| formula | space group | functional | result |
|---|---|---|---|
| tetragonal MgTaCu2 | P4/mmm | r²SCAN | unit cell volume (4 atoms) 59.48 Å³; volume per atom 14.87 Å³ |
| monoclinic TaTiMo2 | C2/m | r2SCAN+D3(BJ)-ATM+SOC | unit cell volume 129.3 Å³; number of formula units Z 2; volume per atom 16.16 Å³ |